According to PET-MAD-S 1.6 (machine-learned potential), TiSiO4 in F-43m has a cell volume V (Z = 4) of 489.7 Å³.
At the EAM (force field) level, Ag3Al4 in R3m (remark: doubtful: it relaxed to a cell whose proportions differ from the given one's by over 8%) shows a unit cell volume (hexagonal axes) of 350.3 Å³, a number of formula units Z of 3 and a volume per atom of 16.68 Å³.